First-principles data

| Compound | Space group | Theory | Result |
|---|---|---|---|
| Cu2ZnSiSe2S2 | C2 | r²SCAN | average self-force constant of Cu 69 N/m; average self-force constant of Zn 93 N/m; average self-force constant of Si 245 N/m; average self-force constant of Se 156 N/m; average self-force constant of S 169 N/m |
| MgTiRh4Zn2 | P4/mmm | r²SCAN | average self-force constant of Mg 134 N/m; average self-force constant of Ti 127 N/m; average self-force constant of Rh 161 N/m; average self-force constant of Zn 133 N/m |
| LaIn2 | Imma | r²SCAN | average self-force constant of La 72 N/m; average self-force constant of In 73 N/m |
| MgMnSi2O6 | C2/c | r2SCAN+U | average self-force constant of Mg 168 N/m; average self-force constant of Mn 157 N/m; average self-force constant of Si 737 N/m; average self-force constant of O 325 N/m |